Simulation summary

Compound, Space group, Method, Vibrational contribution to the entropy at 50 K [J/(mol K)], Vibrational contribution to the entropy at 100 K [J/(mol K)], Vibrational contribution to the entropy at 200 K [J/(mol K)], Vibrational contribution to the entropy at 298 K [J/(mol K)], Vibrational contribution to the entropy at 600 K [J/(mol K)], Vibrational contribution to the entropy at 1000 K [J/(mol K)]
BiCrSnO6, P42nm, r2SCAN+U, 8.1, 36.0, 102.6, 162.9, 296.1, 405.0